Formula; Space group; Functional; Result; lab value
LaCo5Ge3; Cmcm; r²SCAN; "E above hull 46 meV per atom; atomization energy per atom 4.63 eV per atom; density of states at the Fermi energy 0.37 per eV per atom; unrenormalized Sommerfeld coefficient γ0 7.83 mJ/(mol K²); calculated density 7.95 g/cm^3"; -
Al2 Dy1 Si2; P-3m1, #164; r²SCAN; "E above hull 0.0 meV per atom; density of states at the Fermi energy 0.30 per eV per atom; unrenormalized Sommerfeld coefficient γ0 3.60 mJ/(mol K²); calculated density 4.55 g/cm^3"; -
Ni1 O1 Zr3; Cmcm, #63; PBEsol+DMFT; Sommerfeld coefficient 8.720 mJ/(mol K²); -
CrZrTaO6; P42nm; r²SCAN+U; "heat capacity at constant volume (50 K) 19.8 J/(mol K); heat capacity at constant volume (100 K) 60.3 J/(mol K); heat capacity at constant volume (200 K) 129.6 J/(mol K); heat capacity at constant volume (298 K) 167.4 J/(mol K); heat capacity at constant volume (600 K) 207.0 J/(mol K); heat capacity at constant volume (1000 K) 217.8 J/(mol K)"; -
As1 Ge1 Se1; Pnna, #52; r²SCAN+rVV10; "heat capacity at constant volume (50 K) 24.9 J/(mol K); heat capacity at constant volume (100 K) 46.8 J/(mol K); heat capacity at constant volume (200 K) 64.8 J/(mol K); heat capacity at constant volume (298 K) 69.9 J/(mol K); heat capacity at constant volume (600 K) 73.5 J/(mol K); heat capacity at constant volume (1000 K) 74.4 J/(mol K)"; -
cubic Mg2Ge; -; GGA-PBEsol; "αV/3 (300 K) 15.35 ppm/K; overall Grueneisen parameter (T = 300 K) 1.371; constant-pressure heat capacity (Cp) at 300 K 70.65 J/(mol K); entropy at 298.15 K 89.04 J/(mol K)"; linear thermal expansion coefficient = 15 10⁻⁶/K (300 K), Grüneisen parameter = 1.38 (high-temperature value, thermal expansion), heat capacity = 16.62 cal/(mol K) (298 K), standard entropy = 86.7 J/(mol K) (298 K)
La3 Rh1 Sb1; Pnma, #62; r²SCAN+rVV10; "E above hull 0.0 meV per atom; atomization energy per atom 5.25 eV per atom; density of states at the Fermi energy 0.81 per eV per atom; unrenormalized Sommerfeld coefficient γ0 9.55 mJ/(mol K²); calculated density 7.08 g/cm^3; formation energy per atom including spin-orbit coupling -0.985 eV per atom"; -
Au1 Bi2 K2 Rb3; R-3m, #166; r²SCAN+rVV10; "S_vib at 50 K 118.4 J/(mol K); S_vib at 100 K 232.0 J/(mol K); S_vib at 200 K 362.4 J/(mol K); S_vib at 298 K 440.8 J/(mol K); S_vib at 600 K 579.2 J/(mol K); S_vib at 1000 K 680.8 J/(mol K)"; -